Crystal, Space group, Theory, Result, experiment
ZrNb4VN6, R3, GGA-PBEsol, lowest q = 0 optical phonon frequency ν_opt (minus sign if imaginary) 173.9 cm⁻¹; phonon-limited in-plane resistivity ρ_ab at 300 K 41.95 uOhm cm; c-axis resistivity due to electron-phonon scattering at 300 K 23.63 uOhm cm; electron-phonon coupling constant λ 0.284; average distance an electron travels between collisions at 300 K 6.604 nm, -
SrSn, Cmcm, r²SCAN, shear modulus 23.5 GPa; Young's modulus 57.8 GPa; transverse contraction ratio 0.23; crystallographic density D_x 4.91 g/cm3; bulk modulus (K) 36.1 GPa; universal anisotropy index (5G_V/G_R + K_V/K_R − 6) 0.27, "density 5.02 g/cm³ (CrB type, X-ray diffraction)"